Calculated properties

Calculations on Sc4RuRh3 (Pmmm, No. 47) with DFT (r2SCAN) yield a resistivity–mean free path product along the worst axis of 17.5 ×10⁻¹⁶ Ω m².
Calculations on Y3AgGa3Ge2 (P-62m, No. 189) with DFT (r2SCAN) yield a resistivity–mean free path product along the worst axis of 24.6 ×10⁻¹⁶ Ω m².
Calculations on Sr2ZnSbO6 (I4/m) with DFT (r2SCAN) yield a resistivity–mean free path product along the worst axis of 23.9 ×10⁻¹⁶ Ω m² and a degree of spin polarization of the current of -100 %.
With DFT (r2SCAN), we obtain for Zr3NiIrCuAl3 (P-6, No. 174) a resistivity–mean free path product along the worst axis of 228 ×10⁻¹⁶ Ω m².
With DFT (r2SCAN), we obtain for Y3Mg2Ir2PdZn (Amm2, No. 38) a resistivity–mean free path product along the worst axis of 21.8 ×10⁻¹⁶ Ω m².
With DFT (r2SCAN), we obtain for Mn4Fe2P3 (Amm2, No. 38) a resistivity–mean free path product along the worst axis of 24.4 ×10⁻¹⁶ Ω m² and a degree of spin polarization of the current of 30 %.
With DFT (r2SCAN), we obtain for Sr2Pt4Ge3Si (P-4m2, No. 115) a resistivity–mean free path product along the worst axis of 53.1 ×10⁻¹⁶ Ω m².
Calculations on Ti4Ru5Ga (P4/mmm) with DFT (r2SCAN) yield a resistivity–mean free path product along the worst axis of 35.8 ×10⁻¹⁶ Ω m².
With DFT (r2SCAN), we obtain for Ni4PtGa (Imma, No. 74) a resistivity–mean free path product along the worst axis of 17.3 ×10⁻¹⁶ Ω m² and a degree of spin polarization of the current of 55 %.
Calculations on ordered Hf0.5Zr0.5Cu3 (Pmm2, No. 25) with DFT (r2SCAN) yield a resistivity–mean free path product along the worst axis of 17.1 ×10⁻¹⁶ Ω m².
Calculations on Rh3Ga2Al (P4/mmm, No. 123) with DFT (r2SCAN) yield a resistivity–mean free path product along the worst axis of 17.2 ×10⁻¹⁶ Ω m².
With DFT (r2SCAN), we obtain for Cu7Zn4Al (P-1, No. 2) a resistivity–mean free path product along the worst axis of 10.4 ×10⁻¹⁶ Ω m².
Calculations on SrAu2Sn2 (I4/mmm, No. 139) with DFT (r2SCAN) yield a resistivity–mean free path product along the worst axis of 21.4 ×10⁻¹⁶ Ω m².
With DFT (r2SCAN), we obtain for LaSn2 (Cmmm) a resistivity–mean free path product along the worst axis of 29.3 ×10⁻¹⁶ Ω m².
Calculations on Sr4InBi (Pmmn, No. 59) with DFT (r2SCAN) yield a resistivity–mean free path product along the worst axis of 263 ×10⁻¹⁶ Ω m².
Calculations on Ca2In2Bi3 (C2/m, No. 12) with r²SCAN+rVV10 yield a resistivity–mean free path product along the worst axis of 278 ×10⁻¹⁶ Ω m².
With DFT (r2SCAN), we obtain for PdAg2Zn6 (P-62m, No. 189) a resistivity–mean free path product along the worst axis of 10.3 ×10⁻¹⁶ Ω m².
With DFT (r2SCAN), we obtain for Mg3Ir2Ga7 (C2/c, No. 15) a resistivity–mean free path product along the worst axis of 49.9 ×10⁻¹⁶ Ω m².
With DFT (r2SCAN), we obtain for Rh2Pt4Cu3 (C2/m, No. 12) a resistivity–mean free path product along the worst axis of 21.5 ×10⁻¹⁶ Ω m².
Calculations on V3MnFe2 (P4/mmm, No. 123) with DFT (r2SCAN) yield a resistivity–mean free path product along the worst axis of 14.0 ×10⁻¹⁶ Ω m² and a degree of spin polarization of the current of 80 %.
With DFT (r2SCAN), we obtain for In2AsSe (R-3m, No. 166) a resistivity–mean free path product along the worst axis of 20.8 ×10⁻¹⁶ Ω m².
Calculations on Ca2Ir4Ge3As (P-4m2) with DFT (r2SCAN) yield a resistivity–mean free path product along the worst axis of 43.8 ×10⁻¹⁶ Ω m².
With DFT (r2SCAN), we obtain for Ca2RhN2 (C2/m) a resistivity–mean free path product along the worst axis of 339 ×10⁻¹⁶ Ω m².
With DFT (r2SCAN), we obtain for HfFeRh4Zn2 (P4/mmm, No. 123) a resistivity–mean free path product along the worst axis of 36.5 ×10⁻¹⁶ Ω m² and a degree of spin polarization of the current of 21 %.